Computed values

According to r²SCAN+U, 2H-CrCuO2 has a cell volume V (Z = 2) of 87.20 Å³. According to r²SCAN+rVV10, monoclinic As6Ba3HfTh2 in C2/m has a cell volume V (Z = 2) of 716.6 Å³ and a volume per atom of 29.86 Å³. According to r²SCAN+rVV10, TlCuFe2Te4 in Fmm2 has a cell volume V of 1044 Å³ and a number of atoms in the cell of 32. According to HSEsol, orthorhombic AsSe4Tl3 in Pnma has a cell volume V of 941.4 Å³, a number of atoms in the cell of 32 and a volume per atom of 29.42 Å³.